Simulation summary

Compound  Space group  System  Method  Remark  Result
NiBi2O6  #58  neutral vacancy on the O sublattice (site 1 of 2), 36 atoms per supercell, pure elements as reference  hybrid DFT (HSE06)  doubtful: it includes the strain energy of another functional's geometry  E_f 0.08 eV
C19H17NO2  P-1  -  hybrid DFT (HSE06)  -  theoretical direct gap Eg^dir 4.61 eV; theoretical band gap with SOC 4.61 eV
silicon oxynitride glass (N/(N+O) = 0.23)  -  -  r²SCAN+rVV10  a learned potential made the glass; the cells have voids  electronic contribution to the dielectric constant 2.55; total static dielectric constant 4.84
monoclinic Cu2SiS3(010) on 1:2 ordered perovskite Ba3MgNb2O9(11-20)  -  -  r²SCAN+rVV10 with HSE06 band edges  -  valence-band offset (Cu2SiS3 minus Ba3MgNb2O9) 3.16 eV; conduction-band offset (Cu2SiS3 minus Ba3MgNb2O9) 1.41 eV
ScPdPtAu  #119  -  DFT (r2SCAN)  -  Sc 3d orbital occupancy per atom 1.8; mean energy of the filled scandium 3d states measured from the Fermi level -2.80 eV; Pd 4d orbital occupancy per atom 9.3; mean energy of the filled palladium 4d states measured from the Fermi level -2.81 eV; Pt 5d orbital occupancy per atom 9.1; mean energy of the filled platinum 5d states measured from the Fermi level -2.92 eV
YIr3Si2  #191  -  DFT (r2SCAN)  -  ⟨V_Bader⟩(Y) 14.7 Å³; ⟨V_Bader⟩(Ir) 20.9 Å³; ⟨V_Bader⟩(Si) 9.6 Å³
Na2Te2O5  #15  C atom occupying an O lattice site, 8f (0.15, 0.5, 0.25)  r²SCAN with HSE06 band edges  further charges may be stable  zero-phonon energy for hole capture at a centre of charge -2 2.41 eV; lattice relaxation energy for hole capture by the -2 charge state 1.44 eV; peak emission energy Eem for hole capture at charge -2 (if radiative) 0.97 eV; emission FWHM at 300 K for hole capture in charge state -2 0.67 eV
Y2Pd21Si6  #225  -  DFT (r2SCAN)  -  real part ε1 of the complex permittivity for 633 nm light -5.3; imaginary part of the dielectric function at 633 nm 20
La2RuAgC  #123  -  DFT (r2SCAN)  -  average volume per atom 22.4 Å3/atom
carbon-hydrogen glass (53 at.% C and 47 at.% H, 1.715 g/cm3)  -  -  r²SCAN+rVV10  a learned potential made the glass  modulus of elasticity in tension 91.200 GPa; mean coordination 3.456; bond length (mean) 1.487 Å; formation energy per atom (E_form) 0.095 eV per atom; hydrostatic pressure 5.763 GPa
Ti3Cu4SiGe  #174  -  PET-OMAD-S (machine-learned potential)  without LO-TO splitting  highest phonon wavenumber at q = 0 (without LO–TO splitting) 374 cm^-1
FeGa2Sn  P4/mmm  -  DFT (r2SCAN)  -  calculated density 7.15 g/cc; energy above the lowest-energy combination of other phases 135 meV/atom; cohesive energy 3.35 eV per atom; electronic density of states at the Fermi level N(EF) 0.44 per eV per atom
Fe2CoPt5Ni2  #10  neutral vacancy on the Co sublattice, 40 atoms per supercell, pure elements as reference  DFT (PBEsol)  -  E_f 1.14 eV
Ca(OH)Br  #12  -  hybrid DFT (HSE06)  -  theoretical band gap 5.96 eV
2H-WSe2  -  temperature: 300  Boltzmann equation in r²SCAN+rVV10  -  r2SCAN BTE mode-averaged phonon linewidth normalized by frequency at 300 K 0.20 %; off-diagonal share of the lattice thermal conductivity at 300 K from r2SCAN Boltzmann transport 0.00 %
La6AtO12  #148  -  DFT (r2SCAN)  -  average volume per atom 16.7 Å3/atom
Sr(H2PO2)2  #15  electrons as charge carriers  HSE06 + spin-orbit coupling  -  maximum PF/τ at 300 K 11 ×10¹⁰ W/(m K² s); maximum PF/τ at 600 K 24 ×10¹⁰ W/(m K² s); maximum PF/τ at 900 K 29 ×10¹⁰ W/(m K² s)
NiAs-type PtBi  #194  -  PBEsol + spin-orbit coupling  -  ΔSC 0.12 meV; London penetration length 38 nm; superconducting coherence length 1000 nm; electronic specific heat coefficient γ including electron-phonon enhancement 3.4 mJ/(K² mol of formula units); spin-summed Fermi-level DOS 0.47 per eV per atom; unscreened plasma frequency 6.4 eV
MgZn3Te2SSe  #38  -  DFT (r2SCAN)  -  static k value 9.5
Zr6MnIn2  #189  -  DFT (r2SCAN)  -  wavenumber of the lowest-lying optical phonon at the Brillouin zone centre (negative if imaginary) 49.62 cm^-1
Ba2CuAsO  #11  evaluated at temperature T = 300 K  r²SCAN+rVV10  -  median heat-carrier MFP 27 nm; median vg of heat-carrying phonons 2.0 km/s; median τph (heat carriers) 11 ps
TlAuTc2O8  #12  -  hybrid DFT (HSE06)  -  theoretical band gap 1.59 eV
ScGe3  #221  -  DFT (r2SCAN)  -  Sc 3d orbital occupancy per atom 2.0; mean energy of the filled scandium 3d states measured from the Fermi level -2.92 eV; Ge 4s orbital occupancy per atom 1.6; mean energy of the filled germanium 4s states measured from the Fermi level -8.30 eV; Ge 4p orbital occupancy per atom 2.6; mean energy of the filled germanium 4p states measured from the Fermi level -4.00 eV
Ca2W3O8  #8  -  r²SCAN+U + spin-orbit coupling  -  largest principal value of the undoped σ/τ tensor at 900 K 0.00081 ×10¹⁸ per Ω m s; intrinsic conductivity per relaxation time σ/τ at 900 K along the second most conductive axis 9.2e-05 ×10¹⁸ per Ω m s; undoped σ/τ along the least conducting axis at 900 K 3.4e-05 ×10¹⁸ per Ω m s
ordered In0.25Ga0.75Se  #186  vacancy on the Se sublattice, Wyckoff position 2b at (1/3, 2/3, 0.46)  r²SCAN+rVV10 with HSE06 band edges  further charges may be stable  (0/-) charge transition level above the VBM 1.32 eV; (0/-) charge transition level below the CBM 0.23 eV
Ce(111) on Mo2C(111) (ζ-Fe2N structure)  -  -  r²SCAN+rVV10  this method failed its lab check  work of separation W_sep 3.62 J m⁻²; work of adhesion (capped at twice the metal surface energy) 2.87 J m⁻²; Young contact angle θY 0 deg
Ba7CuFe6F34  C2/m  -  r²SCAN+U  -  F 2p orbital occupancy per atom 5.7; barycentre of the filled part of the F 2p band referenced to the valence band edge Ev -2.49 eV
CsYSeTe  #160  -  DFT (PBEsol)  -  harmonic average of the effective mass of holes over crystal directions 0.366 mₑ; Voigt–Reuss–Hill shear modulus 20.08 GPa; Young's modulus (Voigt–Reuss–Hill average) 50.30 GPa; elastic modulus C11 59.63 GPa; elastic modulus C12 17.02 GPa
ScNbO4  #88  -  DFT (r2SCAN)  -  VB1–VB2 splitting 0.00 eV
Y11Ni4In9  #65  (100)-oriented surface, outermost layer half a plane of Y, subsurface Y  DFT (r2SCAN)  -  electron work function 3.00 eV
Sn(SeO3)2  #146  -  r²SCAN+rVV10  -  O 2p orbital occupancy per atom 4.9; barycentre of the filled part of the O 2p band referenced to the valence band edge Ev -2.73 eV
silicon magnesium barium aluminum oxynitride glass (Mg/(Si+Mg+Ba+Al) = 0.17, Ba/(Si+Mg+Ba+Al) = 0.11, Al/(Si+Mg+Ba+Al) = 0.1, N/(N+O) = 0.2)  -  -  r²SCAN+rVV10  a learned potential made the glass; this method failed its lab check; its conductivities tend to be low  600 K thermal conductivity by the Allen-Feldman (AF) method 1.06 W/(m·K)